PET-OMat-S (machine-learned potential) predicts that Sc₂AlN₃ (No. 164) has a conventional cell volume of 63.01 Å³, a number of atoms in the cell of 6 and a volume per atom of 10.50 Å³.

PBEsol predicts that ZnWS₄ (No. 13) has a cell volume V of 244.7 Å³ and a number of atoms in the cell of 12.

PBEsol predicts that RbAg₂YCl₆ (No. 148) has a conventional cell volume (hexagonal axes, 30 atoms) of 909.6 Å³.

r2SCAN predicts that Ti₄Nb₂Mo (No. 2) has a conventional cell volume (7 atoms) of 119.6 Å³.

LDA predicts that IrCd₂ (No. 225) has a cell volume of 241.3 Å³, a number of atoms in the cell of 12 and a volume per atom of 20.11 Å³.

r2SCAN gives Cs₂SnP₄O₁₃ (No. 2) a unit cell volume of 654.0 Å³ and a number of atoms in the cell of 40.

PBEsol predicts that L12 MnPd₃ (No. 221) has a cell volume (Z = 1) of 57.37 Å³.

MACE-MPA-0 (machine-learned potential) gives SrAu₂AgZn₂ (No. 164) a volume of the unit cell of 128.1 Å³ and a number of formula units Z of 1.

TPSS predicts that Ba₂LaTaO₆ (No. 123) has a cell volume of 168.2 Å³ and a number of formula units Z of 1.

PBEsol gives Ta₃MoO₆ (No. 146) a volume of the conventional unit cell (hexagonal axes) of 333.4 Å³ and a number of atoms in the cell of 30.

r²SCAN+rVV10 gives Li6ZnSi3Te2Se8 (C2) a unit-cell volume of 942.8 Å³, a number of formula units Z of 2 and a volume per atom of 23.57 Å³.

r2SCAN predicts that orthorhombic As₂O₅ has a unit-cell volume of 342.7 Å³, a number of atoms in the cell of 28 and a volume per atom of 12.24 Å³.

r2SCAN gives Ba₃Ga₂N₄ (No. 52) a cell volume (36 atoms) of 655.6 Å³.

r²SCAN+D4 gives BaCdBiH (No. 129) a cell volume (Z = 2) of 209.2 Å³.

r²SCAN+rVV10 gives K3SnBS5 (P-1) a cell volume of 546.6 Å³ and a number of formula units Z of 2.

PET-OMat-S (machine-learned potential) predicts that Co₄PdPt₃ (No. 139) has a unit cell volume (16 atoms) of 214.3 Å³.

PBEsol gives K2RbBiCl6 (Fm-3m) a unit cell volume of 1485 Å³, a number of formula units Z of 4 and a volume per atom of 37.13 Å³.

r2SCAN predicts that GeF₄ (No. 217) has a unit cell volume of 156.5 Å³ and a number of formula units Z of 2.

AM05 gives Mo₃Cu (No. 223) a unit-cell volume of 114.5 Å³ and a number of atoms in the cell of 8.

optPBE-vdW gives GeO₂ (No. 12) a cell volume V of 184.3 Å³ and a number of atoms in the cell of 18.

LDA predicts that SrGa₂H₂ (No. 164) has a unit cell volume (Z = 1) of 72.04 Å³.

LDA gives NbAg₂ (No. 191) a unit cell volume of 48.85 Å³ and a number of formula units Z of 1.

r2SCAN gives Hf2Pd (I4/mmm) a volume of the conventional unit cell (6 atoms) of 115.6 Å³ and a volume per atom of 19.27 Å³.

PBEsol gives InGaAlP₃ (No. 156) a unit cell volume of 131.5 Å³ and a number of atoms in the cell of 6.

r²SCAN+D3 gives KCu₂VS₄ (No. 40) a cell volume (32 atoms) of 680.6 Å³.

LDA gives TaNb₂N₃ (No. 194) a volume of the unit cell (Z = 2) of 123.4 Å³.

PBEsol predicts that La2Ru2GeSi (P4mm) has a volume of the unit cell of 126.5 Å³ and a number of atoms in the cell of 6.

r2SCAN gives La₇Sc (No. 65) a unit cell volume of 577.0 Å³, a number of atoms in the cell of 16 and a volume per atom of 36.06 Å³.

PBEsol gives Ag₃Ge (No. 194) a unit cell volume of 134.2 Å³ and a number of formula units Z of 2.

HSEsol predicts that Sr₃Fe₂O₄I₂ (No. 139) has a cell volume V of 425.2 Å³ and a number of formula units Z of 2.

r2SCAN predicts that D022 HfGa₃ has a unit cell volume (8 atoms) of 134.3 Å³.

r2SCAN gives Cs₂ScGaTe₄ (No. 5) a unit cell volume (Z = 2) of 697.2 Å³.